Simulation summary

Calculations on YBiTeS2 (#160) with r²SCAN+rVV10 yield a ρ of 5.80 g/cm³, an energy relative to competing phases of 60 meV/atom and a cohesive energy of the solid of 4.43 eV atom⁻¹.